Task: estimate the DFT-r2SCAN result for Ta4FeC2 in Cmcm.
Answer: energy above hull 104 meV/atom, cohesive energy 7.88 eV/atom, states at Fermi level 0.42 per eV per atom, unenhanced Sommerfeld coefficient 6.93 mJ/(mol K²), density 14.35 g/cm³ and formation energy with spin-orbit coupling -0.499 eV/atom

Task: estimate the DFT-r2SCAN result for Mg4PdAgAu2 in R-3m.
Answer: energy above hull 0.0 meV/atom, cohesive energy 3.14 eV/atom, states at Fermi level 0.24 per eV per atom, unenhanced Sommerfeld coefficient 4.48 mJ/(mol K²), density 8.56 g/cm³ and formation energy with spin-orbit coupling -0.561 eV/atom

Task: estimate the r2SCAN+rVV10 result for CLYC (caesium lithium yttrium chloride) (Cs2LiYCl6).
Answer: vibrational entropy (50 K) 69 J/(mol K), vibrational entropy (100 K) 170 J/(mol K), vibrational entropy (200 K) 313 J/(mol K), vibrational entropy (298 K) 406 J/(mol K), vibrational entropy (600 K) 576 J/(mol K) and vibrational entropy (1000 K) 702 J/(mol K)

Q: What does DFT-r2SCAN give for RhPtZn6 in Pmm2?
A: The energy above hull is 24 meV/atom, the cohesive energy is 2.88 eV/atom, the states at Fermi level is 0.30 per eV per atom, the unenhanced Sommerfeld coefficient is 5.60 mJ/(mol K²), the density is 10.41 g/cm³ and the formation energy with spin-orbit coupling is -0.380 eV/atom.

Q: What does PBEsol+DMFT give for Y2Ir2Co in Immm?
A: The electronic heat capacity coefficient γ is 48.100 mJ/(mol K²).

Task: estimate the PBEsol+DMFT result for Na4Co3IrTe8 in R-3m.
Answer: electronic heat capacity coefficient γ 13.50 mJ/(mol K²)

Q: What does DFT-r2SCAN give for ScAgZn4 in F-43m?
A: The energy above hull is 67 meV/atom, the cohesive energy is 2.32 eV/atom, the states at Fermi level is 0.55 per eV per atom, the unenhanced Sommerfeld coefficient is 7.80 mJ/(mol K²) and the density is 7.24 g/cm³.

Task: estimate the DFT-r2SCAN result for VRuAu in P4/nmm.
Answer: energy above hull 76 meV/atom, cohesive energy 4.95 eV/atom, states at Fermi level 0.49 per eV per atom, unenhanced Sommerfeld coefficient 3.45 mJ/(mol K²), density 13.02 g/cm³ and formation energy with spin-orbit coupling -0.153 eV/atom

Task: estimate the r2SCAN+rVV10 result for CaSn2Te3 in Immm.
Answer: vibrational entropy (50 K) 58.2 J/(mol K), vibrational entropy (100 K) 134.4 J/(mol K), vibrational entropy (200 K) 229.2 J/(mol K), vibrational entropy (298 K) 287.4 J/(mol K), vibrational entropy (600 K) 391.2 J/(mol K) and vibrational entropy (1000 K) 467.4 J/(mol K)

Q: What does DFT-r2SCAN give for vanadium diantimonide (VSb2) in Fddd?
A: The energy above hull is 148 meV/atom, the cohesive energy is 3.30 eV/atom, the states at Fermi level is 0.36 per eV per atom, the unenhanced Sommerfeld coefficient is 2.52 mJ/(mol K²), the density is 7.82 g/cm³ and the formation energy with spin-orbit coupling is -0.041 eV/atom.

Q: What does DFT-r2SCAN give for YPd6P4 in P-6m2?
A: The energy above hull is 103 meV/atom, the cohesive energy is 4.50 eV/atom, the states at Fermi level is 0.36 per eV per atom, the unenhanced Sommerfeld coefficient is 9.3 mJ/(mol K²) and the density is 8.30 g/cm³.

Task: estimate the r2SCAN+U result for Mg2MoO4 in P4122.
Answer: isochoric heat capacity (50 K) 9.8 J/(mol K), isochoric heat capacity (100 K) 38.5 J/(mol K), isochoric heat capacity (200 K) 96.6 J/(mol K), isochoric heat capacity (298 K) 128.8 J/(mol K), isochoric heat capacity (600 K) 161.0 J/(mol K) and isochoric heat capacity (1000 K) 169.4 J/(mol K)

Task: estimate the DFT-r2SCAN result for YScCu2Ge2 in P-3m1.
Answer: energy above hull 20 meV/atom, cohesive energy 4.67 eV/atom, states at Fermi level 0.29 per eV per atom, unenhanced Sommerfeld coefficient 4.08 mJ/(mol K²) and density 6.35 g/cm³

Q: What does DFT-r2SCAN give for Sr6Ni2Ag in Immm?
A: The energy above hull is 88 meV/atom, the cohesive energy is 2.54 eV/atom, the states at Fermi level is 0.50 per eV per atom, the unenhanced Sommerfeld coefficient is 10.71 mJ/(mol K²) and the density is 3.95 g/cm³.

Q: What does r2SCAN+rVV10 give for amorphous CaO–Al2O3–SiO2 (43.1 mol% CaO, 19.8 mol% Al2O3, 37.1 mol% SiO2) (remark: a learned potential made the glass)?
A: The vibrational entropy at 300 K is 1.97 k_B per atom and the zero-point energy is 86.0 meV/atom.

Task: estimate the DFT-r2SCAN result for BaF4 in P21/m.
Answer: vibrational entropy (50 K) 18.5 J/(mol K), vibrational entropy (100 K) 52.0 J/(mol K), vibrational entropy (200 K) 110.5 J/(mol K), vibrational entropy (298 K) 153.0 J/(mol K), vibrational entropy (600 K) 235.0 J/(mol K) and vibrational entropy (1000 K) 297.5 J/(mol K)

Q: What does PBEsol+DMFT give for RhCo7 in Fm-3m (+4.5% equibiaxial strain in (001))?
A: The electronic heat capacity coefficient γ is 138.88 mJ/(mol K²).

Q: What does r2SCAN+U give for Ca15NiIr4O24 in P2?
A: The energy above hull is 41 meV/atom, the states at Fermi level is 0.10 per eV per atom, the unenhanced Sommerfeld coefficient is 9.7 mJ/(mol K²), the density is 5.45 g/cm³ and the formation energy with spin-orbit coupling is -2.585 eV/atom.

Q: What does DFT-r2SCAN give for amorphous Fe66B34 (at.%) (remark: a learned potential made the glass)?
A: The vibrational entropy at 300 K is 2.56 k_B per atom and the zero-point energy is 58.6 meV/atom.

Task: estimate the DFT-PBEsol result for CsCl-type CaPd.
Answer: mean linear thermal expansion coefficient at 300 K 18.34 10⁻⁶/K, mean Grüneisen parameter at 300 K 1.794, heat capacity at constant pressure at 300 K 50.08 J/(mol K) and entropy at 298.15 K 84.04 J/(mol K)

Task: estimate the DFT-r2SCAN result for MgZn2Se3 in Cc.
Answer: isochoric heat capacity (50 K) 47.4 J/(mol K), isochoric heat capacity (100 K) 94.8 J/(mol K), isochoric heat capacity (200 K) 130.8 J/(mol K), isochoric heat capacity (298 K) 140.4 J/(mol K), isochoric heat capacity (600 K) 147.0 J/(mol K) and isochoric heat capacity (1000 K) 148.8 J/(mol K)

Task: estimate the DFT-r2SCAN result for V5MoSb2 in P-4m2.
Answer: energy above hull 1 meV/atom, cohesive energy 4.51 eV/atom, states at Fermi level 0.49 per eV per atom, unenhanced Sommerfeld coefficient 9.20 mJ/(mol K²), density 8.21 g/cm³ and formation energy with spin-orbit coupling -0.246 eV/atom

Task: estimate the DFT-r2SCAN result for Yb2IrIn8 in P4/mmm.
Answer: energy above hull 1 meV/atom, cohesive energy 3.23 eV/atom, states at Fermi level 0.37 per eV per atom, unenhanced Sommerfeld coefficient 9.7 mJ/(mol K²), density 9.39 g/cm³ and formation energy with spin-orbit coupling -0.472 eV/atom

Task: estimate the r2SCAN+U result for Ca2VO3 in P-3m1.
Answer: vibrational entropy (50 K) 2.4 J/(mol K), vibrational entropy (100 K) 17.4 J/(mol K), vibrational entropy (200 K) 66.0 J/(mol K), vibrational entropy (298 K) 109.8 J/(mol K), vibrational entropy (600 K) 203.4 J/(mol K) and vibrational entropy (1000 K) 277.8 J/(mol K)

Q: What does PBEsol+DMFT give for PtRh4 in I4/m?
A: The electronic heat capacity coefficient γ is 19.715 mJ/(mol K²).

Task: estimate the DFT-r2SCAN result for Y6Pd2Au in Immm.
Answer: energy above hull 44 meV/atom, cohesive energy 4.65 eV/atom, states at Fermi level 0.91 per eV per atom, unenhanced Sommerfeld coefficient 19.17 mJ/(mol K²), density 6.73 g/cm³ and formation energy with spin-orbit coupling -0.618 eV/atom

Q: What does DFT-r2SCAN give for Rh4Zn in I4/m?
A: The energy above hull is 29 meV/atom, the cohesive energy is 4.79 eV/atom, the states at Fermi level is 0.91 per eV per atom, the unenhanced Sommerfeld coefficient is 10.70 mJ/(mol K²) and the density is 11.61 g/cm³.

Task: estimate the DFT-r2SCAN result for MgCoNiAl in F-43m.
Answer: energy above hull 83 meV/atom, cohesive energy 3.95 eV/atom, states at Fermi level 0.28 per eV per atom, unenhanced Sommerfeld coefficient 2.68 mJ/(mol K²) and density 5.59 g/cm³

Q: What does DFT-r2SCAN give for MgPt4Ge2 in P42/mnm?
A: The energy above hull is 169 meV/atom, the cohesive energy is 5.05 eV/atom, the states at Fermi level is 0.49 per eV per atom, the unenhanced Sommerfeld coefficient is 8.12 mJ/(mol K²), the density is 13.38 g/cm³ and the formation energy with spin-orbit coupling is -0.422 eV/atom.

Q: What does PET-OMat, harmonic, on a structure that the potential relaxed and DFT didn't give for CoGa2VTe6 in R-3m?
A: The ratio of the lowest phonon gap's upper edge to its lower (1 if there is no gap) by a learned potential is 1.07, the zero-point energy by a learned potential is 23.1 meV per atom and the vibrational entropy at 298 K by a learned potential is 422 J/(mol K).

Q: What does DFT-r2SCAN give for SrCoSn3 in I4mm?
A: The energy above hull is 63 meV/atom, the cohesive energy is 3.56 eV/atom, the states at Fermi level is 0.43 per eV per atom, the unenhanced Sommerfeld coefficient is 5.05 mJ/(mol K²), the density is 6.89 g/cm³ and the formation energy with spin-orbit coupling is -0.299 eV/atom.

Q: What does DFT-r2SCAN give for Sr3Rh4Zn4 in I-43m?
A: The energy above hull is 0.0 meV/atom, the cohesive energy is 3.44 eV/atom, the states at Fermi level is 0.09 per eV per atom, the unenhanced Sommerfeld coefficient is 2.4 mJ/(mol K²) and the density is 6.71 g/cm³.